Compound	Space group	System	Method	Remark	Result
VWB3	Cmcm	-	r2SCAN meta-GGA	-	volume per atom 8.8 Å³ per atom
CsTa(PO4)2	C2/m	p-type conduction	HSE06 with spin–orbit coupling	The holes are so heavy that they may hop rather than move in bands, which the calculation assumes	thermopower S with 1e+18 carriers/cm³ at 600 K 784 μV/K; thermopower S with 1e+19 carriers/cm³ at 600 K 586 μV/K; thermopower S with 1e+20 carriers/cm³ at 600 K 388 μV/K; thermopower S with 1e+21 carriers/cm³ at 600 K 193 μV/K
VNb5N6	P-62m	-	PET-OMat-S (machine-learned potential)	-	E_form -1.05 eV per atom
GdVO3	Pnma	-	Meep, on r²SCAN+U with the gap of HSE06	-	wire grid polarizer contrast ratio at 193 nm 15.4 dB; transmittance of the wire-grid polariser at a wavelength of 193 nm 35 %